Calculated properties

Formula & Space group & Functional & Absolute value of the nuclear quadrupole coupling constant of antimony [MHz] & Highest Sb NQR frequency [MHz] \\
\hline
ScPt5Sb & P4/mmm & r²SCAN & 10.1 & 3.03 \\